First-principles data

* SrPd6Bi4 [P-6m2]: r2SCAN meta-GGA spectral width of the hyperbolic regime 0.00 eV, mean imaginary part of the interband dielectric function from 800 to 2500 nm 42
* Pt2InGe [Pbcm]: r2SCAN meta-GGA density of electronic states at ε_F 0.34 per eV per atom
* YAgSn [P63mc], electrons: HSE06 + SOC thermopower S with 1e+18 carriers/cm³ at 900 K -28 μV K⁻¹, thermopower S with 1e+19 carriers/cm³ at 900 K -28 μV K⁻¹, thermopower S with 1e+20 carriers/cm³ at 900 K -30 μV K⁻¹, thermopower S with 1e+21 carriers/cm³ at 900 K -36 μV K⁻¹
* tetragonal Y2Pt4ZnAl3 [P-4m2]: SevenNet-0 (machine-learned potential) lowest optical phonon frequency at Γ (imaginary shown as negative) 39.25 cm⁻¹